| crystal | symmetry | case | theory | remark | result |
|---|---|---|---|---|---|
| ScPdAg₂ | I4/mmm, no. 139 | (111)-oriented surface | r²SCAN | - | surface energy 1.4 J m-2 |
| SrCaZnAs₂ | Cmc2₁, no. 36 | (010)-oriented surface, Sr termination above As | r²SCAN+rVV10 | - | surface energy 1.0 J m-2 |
| NaVO₃ | R3c, no. 161 | - | r²SCAN | without LO-TO splitting | highest phonon wavenumber at q = 0 (without LO–TO splitting) 934 cm⁻¹ |
| Be₂PN₃ | Cmc2₁, no. 36 | uniaxial [001] strain of +0.75% | HSE | - | computed direct band gap 6.498 eV |
| NbVMn | Imma, no. 74 | - | r²SCAN with spin–orbit coupling | - | vanadium orbital moment m_orb for the [1 0 −0.05] spin direction -0.021 μB |
| YZn₁₀Ga₂ | Fmmm, no. 69 | - | r²SCAN | - | heat of formation -0.2 eV/atom |
| SiAs₄Te₇ | P3̄m1, no. 164 | mobile holes (h⁺) | r²SCAN with spin–orbit coupling | The undoped crystal's own electrons and holes change the coefficient by 10 μV/K or more up to 10¹⁹ per cm³ at 300 K, up to 10²⁰ at 600 K and up to 10²⁰ at 900 K, and the second set's often at heavier doping and lower temperature too. Those values, of which some even have their sign reversed, hang on the gap, and on giving electrons and holes the same relaxation time. r2SCAN usually makes a gap too narrow. HSE06 gives these bands a gap of 0.17 eV | absolute Seebeck coefficient S(T = 900 K) at doping level N = 1e+21 cm⁻³ 52 μV/K |
| Pb₂Ge₃C | Cm, no. 8 | - | r²SCAN | - | avg. 1NN shell distance (Pb site) 2.375 Å |
| CaAu₅Al | I4̄m2, no. 119 | - | r²SCAN | - | reflectivity (450 nm) 54 %; reflectivity (550 nm) 64 %; reflectivity (633 nm) 65 %; reflectivity (650 nm) 65 % |
| TlBrO₄ | Pnma, no. 62 | - | HSE | - | computed lowest direct bandgap 4.94 eV; computed band-gap energy (incl. SOC) 4.75 eV; computed lowest direct energy gap with spin–orbit effects 4.88 eV |
| FeCo₂ | Cmcm, no. 63 | - | r²SCAN | metallic, and in good metals electrons carry most of the heat | Pugh's ratio B/G 1.83; compressional wave velocity 6.36 km/s; transverse sound velocity 3.58 km/s; Debye velocity 3.98 km/s; Debye temperature TD 529 K; minimal lattice thermal conductivity (k_min) 1.5 W/(m·K) |
| chalcopyrite In₀.₅Al₀.₅As | - | In 3d core level, reference: indium, in space group 139 | r²SCAN | - | EB measured from E_VBM 443.82 eV; core-level shift (CLS) -0.08 eV; core-level binding energy shift due to initial-state effects -0.67 eV; core-level shift due to final-state effects 0.59 eV |